First-principles data

Compound, Space group, System, Functional, Remark, Result
rhombohedral YAuO2, "R-3m, No. 166", -, PBEsol, doubtful, length of lattice vector c 17.93 Å; mean nearest-neighbor separation 2.070 Å; average distance from O to the nearest atom 2.005 Å
Sr2PtNiO6, R-3, -0.5% biaxial strain in the (11-20) plane, r²SCAN, -, length of lattice vector c 13.04 Å; theoretical density 7.447 g cm⁻³; mean nearest-neighbor separation 2.039 Å; distance from oxygen to the closest atom in its first coordination shell 1.925 Å; maximum first-shell O–neighbour separation r_max 2.020 Å; strain along the (11-20) plane normal 0.504 %
rhombohedral BiSbIn2O6, "R3, No. 146", -, PBEsol, doubtful, length of lattice vector c 14.65 Å